Computed values

[r2SCAN meta-GGA] CaZnO2 (space group Pnma): nearest-neighbour bond length d(Zn–O) = 1.95 angstrom, nearest-neighbour bond length d(Ca–O) = 2.39 angstrom
[r2SCAN + spin-orbit coupling] BiTaO4 (space group Pnna): valence-band spin splitting = 0.00 meV, VB spin-splitting coefficient α = 0.00 eV Å, magnitude of the conduction-band spin splitting = 0.00 meV, SOC-induced spin-splitting parameter α (conduction band) = 0.00 eV Å
[r2SCAN+rVV10] C4H7O2N (space group P2_1): average Bader charge of C = 0.55 e, average Bader charge of H = 0.21 e, average Bader charge of O = -1.29 e, average Bader charge of N = -1.13 e
[r2SCAN meta-GGA] GaBAs2 (space group P3m1), +1.2% (0001) biaxial strain: energy relative to the unstrained structure = 3.527 meV atom⁻¹, mean in-plane stress σ_∥ (positive = tensile) = 2.551 GPa
[r2SCAN + spin-orbit coupling] BaVO2(PO4) (space group P2_1/c): valence-band spin splitting = 0.00 meV, VB spin-splitting coefficient α = 0.00 eV Å, magnitude of the conduction-band spin splitting = 0.00 meV, SOC-induced spin-splitting parameter α (conduction band) = 0.00 eV Å
[HSE06 hybrid DFT] langasite-type Sr3Al3NbSi2O14: formation energy per atom = -3.13 eV atom⁻¹
[r2SCAN meta-GGA] Sc4P3Se (space group Cmmm): occupation n_3d per Sc atom = 1.8, centroid of the occupied Sc 3d PDOS (E_F = 0) = -3.30 eV, occupation n_3p per P atom = 4.1, centroid of the occupied P 3p PDOS (E_F = 0) = -3.23 eV, occupation n_4p per Se atom = 4.7, centroid of the occupied Se 4p PDOS (E_F = 0) = -4.70 eV
[r2SCAN meta-GGA] WCr4Ir (space group F-43m): average atomic basin volume of tungsten from Bader analysis = 15.6 Å^3, average atomic basin volume of chromium from Bader analysis = 10.1 Å^3, average atomic basin volume of iridium from Bader analysis = 18.9 Å^3
[r2SCAN meta-GGA] Pd2GaAs (space group P2_1/c): plasma frequency = 3.79 eV, rms electron group velocity at E_F = 5.91 ×10⁵ m/s, ρ·λ = 21.1 ×10⁻¹⁶ Ω m², min. plasma freq. = 3.33 eV, Drude plasma energy (maximum over directions) = 4.09 eV, figure of merit ρλ along the optimal transport axis = 18.3 ×10⁻¹⁶ Ω m²
[optB88-vdW] Sr2YSbO6 (space group C2/m): average volume per atom = 14.5 A^3/atom
[DD-RSH-CAM] In2O3 (space group Pbcn), interstitial O (O_{i}): transition level (+2/0) above E_v = 1.56 eV, transition level (+2/0) below E_c = 1.81 eV
[r2SCAN+rVV10] Mn3InGaAs4 (space group P3m1): formation energy per atom = -0.36 eV atom⁻¹